{"compound": "Ti2S3", "space_group": "R-3", "method": "r2SCAN meta-GGA", "zz component of the S electric-field-gradient tensor in its principal axis system [×10²¹ V/m²]": 1.37, "sulfur electric field gradient (EFG) asymmetry parameter": 0.74, "absolute value of eQV_zz/h at the sulfur nucleus [MHz]": 2.30, "max. NQR freq. (S) [MHz]": 1.25}
{"compound": "ordered Bi2Te1.5Se1.5", "space_group": "R3m", "method": "r2SCAN with spin–orbit coupling", "remark": "The undoped crystal's own electrons and holes change the coefficient by 10 μV/K or more up to 10¹⁹ per cm³ at 300 K, up to 10²⁰ at 600 K and up to 10²⁰ at 900 K, and the second set's often at heavier doping and lower temperature too. Those values hang on the gap, and on giving electrons and holes the same relaxation time. r2SCAN usually makes a gap too narrow. HSE06 gives these bands a gap of 0.17 eV", "electrical conductivity per relaxation time σ/τ of the undoped material at 600 K [×10¹⁸ per Ω m s]": 1.2, "electrical conductivity per relaxation time σ/τ of the undoped material at 900 K [×10¹⁸ per Ω m s]": 2.8}
{"compound": "Sc4AlSnN2", "space_group": "P-6m2", "method": "r2SCAN meta-GGA", "color coordinate L*": 75, "CIELAB a*": 1, "CIELAB b*": 4, "C*_ab": 4}
{"compound": "ZnBr2", "space_group": "I41/acd", "system": "native Br interstitial", "method": "r2SCAN+rVV10 with HSE06 band edges", "E_ZPL (electron capture, initial charge 0) [eV]": 2.39, "relaxation energy for electron capture in charge state 0 [eV]": 1.24, "⟨ħω⟩ (e⁻ capture, initial q = 0) [meV]": 19, "HR factor S, lower limit (e⁻ capture, charge state 0)": 64.0, "classical electron capture barrier ΔE_b (initial charge 0) [eV]": 0.26, "emission peak energy for radiative electron capture in charge state 0 [eV]": 1.14}
{"compound": "La2Rh2H5", "space_group": "Imma", "method": "r2SCAN meta-GGA", "unscreened free-electron (Drude) plasma energy [eV]": 4.93, "lowest bare plasma energy over all polarisations [eV]": 4.84, "first (lowest) plasmon energy [eV]": 12.30, "−ε_1/ε_2 at 633 nm": 0.05, "absorptance averaged over the solar spectrum in the opaque limit [%]": 47, "luminous transmittance of a 10 nm thick film [%]": 54}
{"compound": "AuBiO4", "space_group": "I-4", "method": "DFT (PBEsol)", "V/N [Å^3/atom]": 15.8}
{"compound": "Lu2Sn2O7", "space_group": "Fd-3m", "system": "free carriers (electrons)", "method": "r2SCAN with spin–orbit coupling", "thermoelectric power (TEP) at 900 K with doping of 1e+18 per cubic centimetre [uV/K]": -498, "thermoelectric power (TEP) at 900 K with doping of 1e+19 per cubic centimetre [uV/K]": -302, "thermoelectric power (TEP) at 900 K with doping of 1e+20 per cubic centimetre [uV/K]": -128}
{"compound": "stannite Ag2CoSnS4", "system": "under biaxial strain of +1.6% in the (100) plane, other dimensions fixed", "method": "PBEsol+DMFT", "largest screened d-shell local moment in the paramagnetic phase [Bohr magnetons]": 2.848, "maximum instantaneous local moment of a d shell [Bohr magnetons]": 2.885}
{"compound": "AgCuF5", "space_group": "Cmcm", "method": "r2SCAN+rVV10", "saturation magnetization [T]": 0.12, "spin polarization of the density of states at the Fermi level [%]": -100}
{"compound": "ZrRh5Al4", "space_group": "P4/mmm", "method": "r2SCAN meta-GGA", "modulus of elasticity in shear [GPa]": 104, "Young's modulus (Y) [GPa]": 267, "lateral contraction ratio ν": 0.28, "mass density [g/cc]": 8.43, "hydrostatic bulk modulus [GPa]": 206, "universal anisotropy": 0.03}
{"compound": "LaScZn4", "space_group": "P6/mmm", "method": "r2SCAN meta-GGA", "maximum ρλ over the transport axes [×10⁻¹⁶ Ω m²]": 19.0}
{"compound": "cubic MgAg(100)/cubic ZrB12(100) stack", "method": "r2SCAN+rVV10", "ideal work of separation [J m⁻²]": 2.46, "closest atomic contact across the interface [angstrom]": 2.17, "contact potential [eV]": -1.39}